Calculated properties

Formula & Space group & Case & Functional & Remark & Result \\
\hline
BiIn2Se4 & P4/nnc & phosphorus atom occupying a selenium lattice site, in the growth that favours it most & r²SCAN+rVV10 with HSE06 band edges & further charges may be stable & E_f(q = +1, E_F = E_VBM) 0.75 eV; E_f(q = -1, E_F = E_VBM) 1.90 eV \\
BiRuSe & P21/c & chlorine atom occupying a selenium lattice site, in the growth that favours it most & r²SCAN with HSE06 band edges & further charges may be stable & E_f(q = +1, E_F = E_VBM) 0.89 eV; E_f(q = 0, E_F = E_VBM) 1.83 eV \\